DFT results

Crystal & Symmetry & Method & Result \\
\hline
orthorhombic Mn3B4 (manganese boride) & Immm & MACE-MPA-0 (machine-learned potential) & volume of the unit cell 105.5 Å³; number of formula units Z 2 \\
tetragonal SrLiO2 (strontium lithium oxide) & P4/mmm & r2SCAN-L & volume of the unit cell 52.85 Å³; number of atoms in the cell 4; volume per atom 13.21 Å³ \\
orthorhombic Al4NPAs2 & Amm2 & DFT (PBEsol) & volume of the unit cell 296.1 Å³; number of atoms in the cell 16; volume per atom 18.51 Å³ \\
monoclinic Fe-Co-Ni-Pt compound Fe3Co3NiPt & C2/m & DFT (PBEsol) & volume of the unit cell 183.2 Å³; number of formula units Z 2 \\